## Y3In3HfSe8 (R-3m)
r2SCAN+SOC results
remark: The undoped crystal's own electrons and holes change the coefficient by 10 μV/K or more up to 10¹⁸ per cm³ at 600 K and up to 10¹⁹ at 900 K, and the second set's often at heavier doping and lower temperature too. Those values hang on the gap, and on giving electrons and holes the same relaxation time. r2SCAN usually makes a gap too narrow. HSE06 gives these bands a gap of 0.60 eV
undoped conductivity over relaxation time (a, 300 K): 0.0024 ×10¹⁸ per Ω m s
undoped conductivity over relaxation time (a, 600 K): 0.15 ×10¹⁸ per Ω m s
undoped conductivity over relaxation time (a, 900 K): 0.71 ×10¹⁸ per Ω m s
undoped conductivity over relaxation time (c, 300 K): 0.0039 ×10¹⁸ per Ω m s
undoped conductivity over relaxation time (c, 600 K): 0.24 ×10¹⁸ per Ω m s
undoped conductivity over relaxation time (c, 900 K): 1.1 ×10¹⁸ per Ω m s

## HgGa4P4Se (R3m)
HSE06+SOC results
undoped conductivity over relaxation time (900 K): 0.00032 ×10¹⁸ per Ω m s

## MgCu2SiTeSe3 (Cm)
r2SCAN+SOC results
remark: The undoped crystal's own electrons and holes change the coefficient by 10 μV/K or more up to 10¹⁸ per cm³ at 900 K, and the second set's often at heavier doping and lower temperature too. Those values hang on the gap, and on giving electrons and holes the same relaxation time. r2SCAN usually makes a gap too narrow. HSE06 gives these bands a gap of 1.70 eV
undoped conductivity over relaxation time (600 K): 0.00011 ×10¹⁸ per Ω m s
undoped conductivity over relaxation time (900 K): 0.0075 ×10¹⁸ per Ω m s

## hexagonal CaH2
r2SCAN+SOC results
undoped conductivity over relaxation time (600 K): 0.00017 ×10¹⁸ per Ω m s
undoped conductivity over relaxation time (900 K): 0.011 ×10¹⁸ per Ω m s

## In4Te3 (Pnnm)
r2SCAN+SOC results
remark: The undoped crystal's own electrons and holes change the coefficient by 10 μV/K or more up to 10¹⁸ per cm³ at 600 K and up to 10¹⁹ at 900 K, and the second set's often at heavier doping and lower temperature too. Those values, of which some even have their sign reversed, hang on the gap, and on giving electrons and holes the same relaxation time. r2SCAN usually makes a gap too narrow. HSE06 gives these bands a gap of 0.44 eV
undoped conductivity over relaxation time (300 K): 0.0027 ×10¹⁸ per Ω m s
undoped conductivity over relaxation time (600 K): 0.14 ×10¹⁸ per Ω m s
undoped conductivity over relaxation time (900 K): 0.76 ×10¹⁸ per Ω m s

## trigonal BaSi2
r2SCAN+SOC results
remark: The undoped crystal's own electrons and holes change the coefficient by 10 μV/K or more up to 10²¹ per cm³ at 300 K, up to 10²¹ at 600 K and up to 10²¹ at 900 K, and the second set's often at heavier doping and lower temperature too. Those values, of which some even have their sign reversed, hang on the overlap, and on giving electrons and holes the same relaxation time. r2SCAN can close a real gap. HSE06 gives these bands no gap
undoped conductivity over relaxation time (a, 300 K): 280 ×10¹⁸ per Ω m s
undoped conductivity over relaxation time (a, 600 K): 280 ×10¹⁸ per Ω m s
undoped conductivity over relaxation time (a, 900 K): 280 ×10¹⁸ per Ω m s
undoped conductivity over relaxation time (c, 300 K): 170 ×10¹⁸ per Ω m s
undoped conductivity over relaxation time (c, 600 K): 170 ×10¹⁸ per Ω m s
undoped conductivity over relaxation time (c, 900 K): 170 ×10¹⁸ per Ω m s

## orthorhombic Ag2Se
r2SCAN+SOC results
remark: The undoped crystal's own electrons and holes change the coefficient by 10 μV/K or more up to 10²⁰ per cm³ at 300 K, up to 10²⁰ at 600 K and up to 10²¹ at 900 K, and the second set's often at heavier doping and lower temperature too. Those values, of which some even have their sign reversed, hang on the overlap, and on giving electrons and holes the same relaxation time. r2SCAN can close a real gap. HSE06 gives these bands no gap
undoped conductivity over relaxation time (300 K): 3.0 ×10¹⁸ per Ω m s
undoped conductivity over relaxation time (600 K): 5.4 ×10¹⁸ per Ω m s
undoped conductivity over relaxation time (900 K): 8.3 ×10¹⁸ per Ω m s

## Be17Zr2 (R-3m)
r2SCAN+SOC results
remark: The undoped crystal's own electrons and holes change the coefficient by 10 μV/K or more up to 10²¹ per cm³ at 300 K, up to 10²¹ at 600 K and up to 10²¹ at 900 K, and the second set's often at heavier doping and lower temperature too. Those values hang on the overlap, and on giving electrons and holes the same relaxation time
undoped conductivity over relaxation time (300 K): 330 ×10¹⁸ per Ω m s
undoped conductivity over relaxation time (600 K): 330 ×10¹⁸ per Ω m s
undoped conductivity over relaxation time (900 K): 340 ×10¹⁸ per Ω m s

## SnCd2SiAs4 (I-4)
r2SCAN+SOC results
remark: The undoped crystal's own electrons and holes change the coefficient by 10 μV/K or more up to 10¹⁸ per cm³ at 600 K and up to 10¹⁹ at 900 K, and the second set's often at heavier doping and lower temperature too. Those values hang on the gap, and on giving electrons and holes the same relaxation time. r2SCAN usually makes a gap too narrow. HSE06 gives these bands a gap of 0.89 eV
undoped conductivity over relaxation time (a, 300 K): 3.2e-05 ×10¹⁸ per Ω m s
undoped conductivity over relaxation time (a, 600 K): 0.019 ×10¹⁸ per Ω m s
undoped conductivity over relaxation time (a, 900 K): 0.20 ×10¹⁸ per Ω m s
undoped conductivity over relaxation time (c, 300 K): 3.4e-05 ×10¹⁸ per Ω m s
undoped conductivity over relaxation time (c, 600 K): 0.019 ×10¹⁸ per Ω m s
undoped conductivity over relaxation time (c, 900 K): 0.20 ×10¹⁸ per Ω m s

## ordered Hg0.5Zn0.5Se (P-4m2)
HSE06+SOC results
undoped conductivity over relaxation time (900 K): 0.031 ×10¹⁸ per Ω m s

## NbAgS3 (Cmcm)
r2SCAN+SOC results
remark: The undoped crystal's own electrons and holes change the coefficient by 10 μV/K or more up to 10¹⁹ per cm³ at 300 K, up to 10²⁰ at 600 K and up to 10²⁰ at 900 K, and the second set's often at heavier doping and lower temperature too. Those values hang on the overlap, and on giving electrons and holes the same relaxation time. r2SCAN can close a real gap. HSE06 gives these bands a gap of 0.29 eV
undoped conductivity over relaxation time (300 K): 3.3 ×10¹⁸ per Ω m s
undoped conductivity over relaxation time (600 K): 5.2 ×10¹⁸ per Ω m s
undoped conductivity over relaxation time (900 K): 7.8 ×10¹⁸ per Ω m s

## Cu2BeSnS4 (I-42m)
r2SCAN+SOC results
remark: The undoped crystal's own electrons and holes change the coefficient by 10 μV/K or more up to 10¹⁹ per cm³ at 600 K and up to 10²⁰ at 900 K, and the second set's often at heavier doping and lower temperature too. Those values, of which some even have their sign reversed, hang on the gap, and on giving electrons and holes the same relaxation time. r2SCAN usually makes a gap too narrow. HSE06 gives these bands a gap of 1.16 eV
undoped conductivity over relaxation time (a, 300 K): 0.0029 ×10¹⁸ per Ω m s
undoped conductivity over relaxation time (a, 600 K): 0.22 ×10¹⁸ per Ω m s
undoped conductivity over relaxation time (a, 900 K): 1.3 ×10¹⁸ per Ω m s
undoped conductivity over relaxation time (c, 300 K): 0.0015 ×10¹⁸ per Ω m s
undoped conductivity over relaxation time (c, 600 K): 0.10 ×10¹⁸ per Ω m s
undoped conductivity over relaxation time (c, 900 K): 0.53 ×10¹⁸ per Ω m s

## orthorhombic SiP (Cmc21)
r2SCAN+SOC results
undoped conductivity over relaxation time (a, 900 K): 0.0028 ×10¹⁸ per Ω m s
undoped conductivity over relaxation time (b, 900 K): 0.0017 ×10¹⁸ per Ω m s
undoped conductivity over relaxation time (c, 900 K): 0.0012 ×10¹⁸ per Ω m s

## HfSeS (P3m1)
HSE06+SOC results
undoped conductivity over relaxation time (a, 900 K): 0.0073 ×10¹⁸ per Ω m s
undoped conductivity over relaxation time (c, 900 K): 0.0011 ×10¹⁸ per Ω m s

## cubic BiAgCs2Cl6
r2SCAN+SOC results
undoped conductivity over relaxation time (900 K): 0.00030 ×10¹⁸ per Ω m s

## RhSeF (P3m1)
HSE06+SOC results
undoped conductivity over relaxation time (900 K): 0.00016 ×10¹⁸ per Ω m s

## chalcopyrite ZnSiSb2
HSE06+SOC results
undoped conductivity over relaxation time (600 K): 0.00032 ×10¹⁸ per Ω m s
undoped conductivity over relaxation time (900 K): 0.018 ×10¹⁸ per Ω m s

## ZnPd5Se (P4/mmm)
r2SCAN+SOC results
remark: The undoped crystal's own electrons and holes change the coefficient by 10 μV/K or more up to 10²¹ per cm³ at 300 K, up to 10²¹ at 600 K and up to 10²¹ at 900 K, and the second set's often at heavier doping and lower temperature too. Those values hang on the overlap, and on giving electrons and holes the same relaxation time. r2SCAN can close a real gap. HSE06 gives these bands no gap
undoped conductivity over relaxation time (300 K): 170 ×10¹⁸ per Ω m s
undoped conductivity over relaxation time (600 K): 170 ×10¹⁸ per Ω m s
undoped conductivity over relaxation time (900 K): 170 ×10¹⁸ per Ω m s

## Ta2Ba3S8 (P2/m)
r2SCAN+SOC results
remark: The undoped crystal's own electrons and holes change the coefficient by 10 μV/K or more up to 10¹⁸ per cm³ at 900 K, and the second set's often at heavier doping and lower temperature too. Those values hang on the gap, and on giving electrons and holes the same relaxation time. r2SCAN usually makes a gap too narrow. HSE06 gives these bands a gap of 1.36 eV
undoped conductivity over relaxation time (best conducting, 600 K): 0.00069 ×10¹⁸ per Ω m s
undoped conductivity over relaxation time (best conducting, 900 K): 0.025 ×10¹⁸ per Ω m s
undoped conductivity over relaxation time (second, 600 K): 0.00041 ×10¹⁸ per Ω m s
undoped conductivity over relaxation time (second, 900 K): 0.013 ×10¹⁸ per Ω m s
undoped conductivity over relaxation time (third, 600 K): 0.00032 ×10¹⁸ per Ω m s
undoped conductivity over relaxation time (third, 900 K): 0.010 ×10¹⁸ per Ω m s

## InCuS2 (Pna21)
r2SCAN+SOC results
remark: The undoped crystal's own electrons and holes change the coefficient by 10 μV/K or more up to 10¹⁹ per cm³ at 600 K and up to 10²⁰ at 900 K, and the second set's often at heavier doping and lower temperature too. Those values, of which some even have their sign reversed, hang on the gap, and on giving electrons and holes the same relaxation time. r2SCAN usually makes a gap too narrow. HSE06 gives these bands a gap of 1.21 eV
undoped conductivity over relaxation time (300 K): 0.0011 ×10¹⁸ per Ω m s
undoped conductivity over relaxation time (600 K): 0.12 ×10¹⁸ per Ω m s
undoped conductivity over relaxation time (900 K): 0.71 ×10¹⁸ per Ω m s

## AuSrBaN (Cmcm)
r2SCAN+SOC results
remark: The undoped crystal's own electrons and holes change the coefficient by 10 μV/K or more up to 10¹⁹ per cm³ at 300 K, up to 10²⁰ at 600 K and up to 10²¹ at 900 K, and the second set's often at heavier doping and lower temperature too. Those values, of which some even have their sign reversed, hang on the gap, and on giving electrons and holes the same relaxation time. r2SCAN usually makes a gap too narrow
undoped conductivity over relaxation time (a, 300 K): 0.15 ×10¹⁸ per Ω m s
undoped conductivity over relaxation time (a, 600 K): 2.1 ×10¹⁸ per Ω m s
undoped conductivity over relaxation time (a, 900 K): 6.7 ×10¹⁸ per Ω m s
undoped conductivity over relaxation time (b, 300 K): 0.068 ×10¹⁸ per Ω m s
undoped conductivity over relaxation time (b, 600 K): 0.60 ×10¹⁸ per Ω m s
undoped conductivity over relaxation time (b, 900 K): 1.2 ×10¹⁸ per Ω m s